With SevenNet-l3i5 (machine-learned potential), we obtain for TaSiC<sub>2</sub> in P6<sub>3</sub>mc a unit cell volume of 99.59 Å³ and a number of formula units Z of 2.
With PBEsol, we obtain for ScZr in P4/mmm a unit cell volume (2 atoms) of 44.96 Å³ and a volume per atom of 22.48 Å³.
With PBEsol, we obtain for In<sub>4</sub>C<sub>3</sub> in R-3m a volume of the unit cell (hexagonal axes, Z = 3) of 350.9 Å³.
With r2SCAN, we obtain for La2PtGe in P21/m a volume of the conventional unit cell (8 atoms) of 214.6 Å³.
With r2SCAN, we obtain for Be<sub>2</sub>B<sub>2</sub>PN<sub>5</sub> in C2 a unit cell volume (Z = 2) of 139.2 Å³.
Calculations on Mg<sub>5</sub>ZnSe<sub>6</sub> in P4/mmm with PBEsol yield a unit cell volume (12 atoms) of 239.0 Å³.
With rev-vdW-DF2, we obtain for FeNiAsCl in Pmm2 (remark: not the ground state) a unit-cell volume of 71.40 Å³, a number of atoms in the cell of 4 and a volume per atom of 17.85 Å³.
With r2SCAN, we obtain for CsYMnCl<sub>6</sub> in P312 a conventional cell volume of 307.3 Å³ and a number of formula units Z of 1.
With LDA, we obtain for Co3Al in P4/mmm a volume of the unit cell (Z = 1) of 42.05 Å³.
With r2SCAN, we obtain for Y4ThN4 in I4/m a volume of the unit cell of 307.8 Å³ and a number of atoms in the cell of 18.
Calculations on Bi<sub>2</sub>FePdO<sub>6</sub> in P2<sub>1</sub>/c with r2SCAN+U yield a unit-cell volume (Z = 2) of 249.2 Å³ and a volume per atom of 12.46 Å³.
With r2SCAN+rVV10, we obtain for In<sub>7</sub>Se<sub>2</sub>S<sub>7</sub> in C2/m a unit cell volume of 728.6 Å³, a number of atoms in the cell of 32 and a volume per atom of 22.77 Å³.
With LDA, we obtain for Sb<sub>2</sub>Te<sub>3</sub> in C2/c a cell volume (Z = 4) of 630.7 Å³.
With r2SCAN+rVV10, we obtain for TiSnZrS<sub>6</sub> in P-31c a unit-cell volume (Z = 2) of 394.9 Å³.
With PBE, we obtain for In<sub>3</sub>AlO<sub>6</sub> in R3 a unit-cell volume (hexagonal axes) of 359.1 Å³ and a number of formula units Z of 3.
Calculations on SrCaCu<sub>2</sub>P<sub>2</sub> in P-3m1 with r2SCAN+rVV10 yield a volume of the unit cell of 115.4 Å³ and a number of formula units Z of 1.
Calculations on Lu<sub>2</sub>Mn<sub>2</sub>Ge<sub>3</sub>Si in Immm with PBE yield a cell volume of 569.9 Å³, a number of formula units Z of 4 and a volume per atom of 17.81 Å³.
Calculations on CaPdF<sub>6</sub> in Fm-3m with PBEsol yield a cell volume of 564.1 Å³, a number of formula units Z of 4 and a volume per atom of 17.63 Å³.
Calculations on tetragonal LaVO4 in I41/amd with r2SCAN yield a unit cell volume (24 atoms) of 364.8 Å³.
With LAK, we obtain for Lu<sub>3</sub>SnC in Pm-3m a cell volume (5 atoms) of 108.6 Å³.
With LAK, we obtain for tetragonal BaTiO<sub>3</sub> in P4mm a cell volume (5 atoms) of 67.45 Å³ and a volume per atom of 13.49 Å³.
With r2SCAN+rVV10, we obtain for Mg2Sb2Te5 in P-3m1 a volume of the conventional unit cell of 271.1 Å³ and a number of formula units Z of 1.
With MACE-MPA-0 (machine-learned potential), we obtain for SnSiSe<sub>4</sub> in P2<sub>1</sub>/c a unit cell volume (12 atoms) of 294.9 Å³.
Calculations on La<sub>2</sub>S<sub>2</sub>Te in P-3m1 with r2SCAN yield a volume of the conventional unit cell of 152.4 Å³ and a number of formula units Z of 1.